Simulation summary

InAl3P4 (space group P3m1) | DFT-LDA | volume of the conventional unit cell: 169.3 Å³ | number of formula units Z: 1